DFT results

LDA run on tetragonal BaPbSe2 (space group P4/mmm) (remark: doubtful) finished: reciprocal of the direction-averaged inverse hole effective mass = 0.157 m₀
r²SCAN run on tetragonal V2NiIr9 (space group P4/mmm) finished: volume = 13.7 Å³ per atom